Simulation summary

Formula & Symmetry & Theory & Result \\
\hline
Pb2ZnO2Cl2 & C2/m & BEEF-vdW & volume of the unit cell (14 atoms) 304.4 Å³ \\
Hf & Amm2 & r2SCAN meta-GGA & volume of the unit cell 736.3 Å³; number of atoms in the cell 32 \\
La3InC & Pm-3m & revPBE & volume of the unit cell 147.2 Å³; number of atoms in the cell 5 \\
RbKBi2O4 & C2 & r2SCAN meta-GGA & volume of the unit cell (16 atoms) 325.0 Å³; volume per atom 20.31 Å³ \\